compound; space group; theory; remark; total spin moment [μB/formula unit]
Cu4Al3; Cmcm; r2SCAN; -; 0.00
Co2NiCu; P4mm; HSE06; -; 4.37
cubic MnV2O4; -; r²SCAN+rVV10; -; 3.00
Tc2Co3Al; Cmmm; r2SCAN; -; 7.36
Sr2Fe2Sn2N; C2/m, #12; r2SCAN; -; 0.00
AgGaTeS; Cc, #9; HSE06; -; 0.00
Ca2AgSi2; Cmcm, #63; r2SCAN; -; 0.00
CaPdIn2; Cmcm; r2SCAN; -; 0.00
NaB12N12(N3); Amm2; r²SCAN+rVV10; -; 0.00
Nb12WC13; R-3, #148; r2SCAN; -; 0.00
HfSiO4; I4_1/amd, #141; PBEsol; -; 0.00
Ac4Cu3MnO12; Im-3m, #229; r²SCAN+U; -; 0.00
Co4NiGe; P-6m2; MS2; another spin order may be lower; 6.59
SrCe6O12; R-3, #148; r2SCAN; -; 2.00
FeCoPtMn; Pmmm, #47; BLYP; not the ground state; 4.24
RbCrF5; Pmc21; r²SCAN+U; -; 0.00